crystal  symmetry  case  functional  remark  result
Zn4SnSe5  I4/mmm  -  r2SCAN+SOC  -  density of states within about 0.2 eV of the Fermi energy 0.191 states/eV per atom
CuAlSnSe4  I-4  -  r2SCAN+rVV10  -  mass density 5.07 g/cm^3; energy relative to competing phases 11 meV/atom; cohesion energy 3.76 eV/atom
Sb3O4F  P2_1/c  -  DFT (r2SCAN)  -  electric field gradient (EFG) V_zz at fluorine nuclei 8.48 ×10²¹ V/m²; F quadrupolar asymmetry parameter η_Q 0.27
PdAsS  Pca2_1  -  DFT (r2SCAN)  -  interband contribution to ε_2 at 3 eV 16; interband contribution to ε_2 at 5 eV 6.0
Sc3AgO  Pm-3m  -  DFT (r2SCAN)  -  formation energy from the elements -1.44 eV/atom
ZrFe3  P63/mmc  -  DFT (r2SCAN)  -  total magnetic moment per atom 1.51 Bohr magnetons per atom
Ag2TeS3  Cc  holes  r2SCAN + SOC  -  S at carrier concentration 1e+18 cm⁻³ and T = 300 K 628 μV/K; S at carrier concentration 1e+19 cm⁻³ and T = 300 K 430 μV/K; S at carrier concentration 1e+20 cm⁻³ and T = 300 K 239 μV/K; S at carrier concentration 1e+21 cm⁻³ and T = 300 K 94 μV/K
LiScAgAl  F-43m  -  HSE12s  -  minimum optical phonon frequency ω_min at the Γ point (imaginary modes negative) 178.9 1/cm
amorphous Ge29As22Sb19Te30  -  -  r2SCAN+rVV10  a learned potential made the glass  ρ 5.54 g/cm^3
ScNbO4  C2/m  -  DFT (r2SCAN)  -  Fröhlich α (electrons) 2.57; electron polaron binding energy 219 meV; polaron effective mass m*_p (electron) 1.9 m_0; Fröhlich coupling constant α for holes 7.98; effective LO phonon energy ħω_LO 82 meV
K3TeO3F3  R3  -  DFT (r2SCAN)  -  C15 -2.6 GPa
Y2Ag2In  P4/mbm  -  DFT (r2SCAN)  -  spectral position of the reflectivity minimum 400 nm; reflectivity at the dip wavelength 46 %
ThCo2Si2  I4/mmm  -  DFT (r2SCAN)  -  bandgap calculated with spin–orbit coupling (SOC) 0.00 eV
Zr15WN16  P-3m1  -  DFT (r2SCAN)  -  largest atomic magnetic moment 0.69 Bohr magnetons; μ_0M 0.05 T; magnitude of the spin polarisation of the Fermi-level density of states 33 %; energy by which FM order is favored over the best competing order 6 meV per magnetic atom
AlN  -  complex formed by an yttrium dopant on an aluminum site and a silicon dopant on an aluminum site (Y_Al–Si_Al)  DFT (r2SCAN)  -  lowest energy found relative to the nearest-neighbour configuration for defects 4.37 Å apart in charge state +1 0.14 eV
Ibam Ba2ZnSb2(010) on P43212 ZnP2(001)  -  -  r2SCAN+rVV10 with HSE06 band edges  -  valence-band edge of Ba2ZnSb2 above that of ZnP2 0.58 eV; conduction-band edge of Ba2ZnSb2 above that of ZnP2 -0.92 eV